According to PBEsol, Ir2CuZn4 (space group Cmmm, no. 65) (same cell size and shape as Ir2AuZn4) has a room-temperature resistivity of 7 μΩ-cm. According to r2SCAN, Li2PdAg2 (space group I4/mmm, no. 139) has a room-temperature resistivity of 5 μΩ-cm.